DFT results

## Ba2CN2Cl2 in C2/m
SG4 results
average electronic part of the relative permittivity: 3.217
zero-frequency electronic refractive index (directional average): 1.794

## monoclinic CsLiCuAgBr4 in C2
DFT-PBEsol results
average electronic part of the relative permittivity: 3.486
zero-frequency electronic refractive index (directional average): 1.867

## tetragonal ordered MgSe0.25Te0.75 in I-42m, (001) biaxial strain, ε = -0.8%
r²SCAN+D4 results
average electronic part of the relative permittivity: 4.830
zero-frequency electronic refractive index (directional average): 2.198
signed birefringence (n_ε − n_ω): 0.008

## MgZn5S2Se4 in Cm
DFT (r2SCAN) results
average electronic part of the relative permittivity: 5.654
zero-frequency electronic refractive index (directional average): 2.378